VASP (PBEsol with hybrid band edges) predicts that GaAs, doped with 10^17 cm⁻³ Be, grown at 650 °C with anion share 0.4 and 10^−1 bar of hydrogen, annealed at 550 °C has a log10 of the holes per cm³ of 16.98 and a supersaturation of -0.927 eV.

VASP (PBEsol) gives silicon-doped GaSb with a dopant concentration of 10^17.6 cm⁻³, annealed at 450 °C after growth at 625 °C, an anion share of 0.5 and a hydrogen partial pressure of 10^−2 bar a log10 of the holes per cm³ of 19.43, an acceptor level of 0.0101 eV, a log10 of the compensating charge per cm³ of 14.35 and a supersaturation of -0.631 eV.

Our DFT code (r2SCAN) predicts that B-doped 4H-SiC (N_B = 10^18.65 cm⁻³, T_growth = 2000 °C, anion share = 1) has a log10 of the holes per cm³ of 17.90, a log10 of the compensating charge per cm³ of 13.73 and a supersaturation of -0.696 eV.

VASP (PBEsol with hybrid band edges) predicts that AlSb:Zn ([Zn] = 10^19.15 cm⁻³, growth temperature 700 °C, anion share 0.8) has a log10 of the holes per cm³ of 19.15, an acceptor level of 0.0335 eV and a supersaturation of -0.233 eV.

Our DFT code (r2SCAN) predicts that AlSb-based alloy (GaSb fraction: 33%, dopant: Mg, doping level: 10^19.9/cm³, growth temp.: 700 °C, anion share: 0.6) has a log10 of the holes per cm³ of 19.90, an acceptor level of 0.0238 eV, a log10 of the compensating charge per cm³ of 16.46 and a supersaturation of 0.0568 eV.

VASP (PBEsol) predicts that SnS co-doped with 10^19.42 cm⁻³ Na and 10^20.7 cm⁻³ Pb and grown at 200 °C with an anion share of 1 has a log10 of the holes per cm³ of 19.42, a log10 of the solubility per cm³ of 19.81 and a supersaturation of -0.0678 eV.

Our DFT code (r2SCAN) predicts that GaSe:Cd ([Cd] = 10^18.4 cm⁻³, growth temperature 900 °C, anion share 0.5) has a log10 of the holes per cm³ of 17.78, a log10 of the compensating charge per cm³ of 15.99 and a supersaturation of -0.0285 eV.

VASP (PBEsol with hybrid band edges) predicts that gallium-doped germanium with a dopant concentration of 10^19.92 cm⁻³, grown at 900 °C under a hydrogen partial pressure of 10^−1 bar and subsequently annealed at 300 °C has a log10 of the holes per cm³ of 19.92, an acceptor level of 0.00817 eV, a log10 of the compensating charge per cm³ of 12.92 and a supersaturation of -0.508 eV.

VASP (PBEsol) predicts that GaAs, doped with 10^17.3 cm⁻³ Mg, grown at 1000 °C with anion share 0.37 and 10^−4 bar of hydrogen, annealed at 600 °C has a log10 of the holes per cm³ of 17.38, a log10 of the compensating charge per cm³ of 14.24 and a supersaturation of -0.912 eV.

VASP (PBEsol with hybrid band edges) gives Si with 35% Ge, doped with 10^16.7 cm⁻³ B and 10^17 cm⁻³ C, grown at 600 °C with 10^−1 bar of hydrogen, annealed at 300 °C a log10 of the holes per cm³ of 16.69 and a supersaturation of 1.16 eV.

VASP (PBEsol) gives GaSb:Be ([Be] = 10^20.68 cm⁻³, growth temperature 700 °C, anion share 0.92) a log10 of the holes per cm³ of 20.68.

Our DFT code (r2SCAN) gives boron-doped silicon with a dopant concentration of 10^20 cm⁻³, grown at 1200 °C under a hydrogen partial pressure of 10^−2.5 bar and subsequently annealed at 400 °C a log10 of the holes per cm³ of 20.00 and a supersaturation of -0.0717 eV.

HSE (33% exact exchange) defect energies in mass action gives SnO:Na ([Na] = 10^18.8 cm⁻³, growth temperature 500 °C, anion share 1) a log10 of the holes per cm³ of 18.68, a log10 of the compensating charge per cm³ of 13.19, a log10 of the solubility per cm³ of 19.22 and a supersaturation of -0.103 eV.

VASP (PBEsol) predicts that GaAs:Zn ([Zn] = 10^16.3 cm⁻³, growth temperature 850 °C, anion share 0.35) has a log10 of the holes per cm³ of 16.63, a log10 of the compensating charge per cm³ of 12.72, a log10 of the solubility per cm³ of 20.54 and a supersaturation of -1.42 eV.

Our DFT code (r2SCAN) predicts that GaAs with 25% GaP, doped with 10^17 cm⁻³ Zn, grown at 500 °C with anion share 0.7 and 10^−1 bar of hydrogen, annealed at 475 °C has a log10 of the holes per cm³ of 16.98 and a supersaturation of -0.950 eV.

VASP (PBEsol with hybrid band edges) gives ZnTe with 20% CdTe, doped with 10^17 cm⁻³ P, grown at 800 °C with anion share 0.65 a log10 of the holes per cm³ of 17.07, an acceptor level of 0.0457 eV, a log10 of the compensating charge per cm³ of 12.95 and a supersaturation of -0.536 eV.